| formula | space group | functional | remark | result |
|---|---|---|---|---|
| hannebachite (Ca2(SO3)2·H2O) | - | r²SCAN | - | electrons per atom (filled shells, H 1s) 0.4; band centre from the valence band top (filled shells, H 1s) -7.55 eV; electrons per atom (filled shells, S 3p) 2.1; band centre from the valence band top (filled shells, S 3p) -5.22 eV; electrons per atom (filled shells, O 2p) 5.0; band centre from the valence band top (filled shells, O 2p) -3.49 eV |
| SmDyNCl3 | C2/m | r2SCAN+rVV10 | 4f levels left out | energy above hull 8 meV/atom; density 5.26 g/cm³ |